According to DFT (r2SCAN), Sr8Ir2In in C2/m has a N_4d(EF) of Sr in states/(eV·Sr atom) of 0.59, a N_5d(EF) of Ir in states/(eV·Ir atom) of 0.23, a N_5s(EF) of In in states/(eV·In atom) of 0.023 and a N_5p(EF) of In in states/(eV·In atom) of 1.29.